First-principles data

When (O2)BiF6 (space group P-1) is calculated with r2SCAN+rVV10, the bulk over shear modulus is 1.95, the longitudinal sound speed is 2.61 km/s, the transverse sound speed is 1.44 km/s, the mean sound speed is 1.61 km/s, the Debye temperature is 201 K and the minimum lattice thermal conductivity is 0.54 W/(m K). When monoclinic BiIrO$_4$ (space group P2$_1$/c) is calculated with DFT (r2SCAN), the log moment slope with log volume is 5.46 and the hydrostatic bulk modulus is 142 GPa. When Mn2CdHgS3Se (space group Pm) is calculated with MACE-MPA-0 (machine-learned potential) (remark: not the ground state), the lowest optical phonon at the zone centre (negative if imaginary) is 27.78 cm⁻¹. We ran r2SCAN+U on orthorhombic BaDyFe$_2$O$_5$ (space group Pmma) and found that its electron mass (along c) is 0.69 m_e, its electron mass (along a) is 1.4 m_e and its electron mass (along b) is 2.7 m_e. We ran PBEsol+D3 on trigonal BaAu$_2$AgZn$_2$ (space group P-3m1) and found that its formation energy is -0.4 eV/atom. When tetragonal Ba$_2$HfZrN$_4$ (space group I-4) is calculated with MACE-MPA-0+D3(BJ) (machine-learned potential), the formation energy is -1.3 eV/atom. We ran DFT (r2SCAN) on a (110)-oriented monoclinic perovskite BiScO$_3$ surface (terminated by a half layer of Sc over O) and found that its outer atoms move out from slab middle (Sc) is -0.33 Å. We ran hybrid DFT (HSE06) on A15 V$_3$Au and found that its formation energy is 0.0 eV/atom. When orthorhombic Li$_5$MgPd$_3$GeSb$_2$ (space group Imm2) is calculated with r2SCAN+rVV10, the magnetic moment is 0.0 μB/atom. When rhombohedral BeHg$_2$Zn$_2$Te$_5$ (space group R3m) is calculated with r2SCAN+D3(BJ), the formation energy is -0.3 eV/atom. We ran DFT (r2SCAN) on monoclinic La$_2$Mg$_2$Sn$_3$ (space group C2/m) and found that its electrons per atom (filled shells, Sn 5p) is 3.4 and its band centre from the Fermi level (filled shells, Sn 5p) is -1.50 eV. We ran DFT (r2SCAN) on cubic Y$_4$IrAl (space group F-43m) and found that its permittivity at 633 nm (ε1) is 4.9 and its permittivity at 633 nm (ε2) is 15.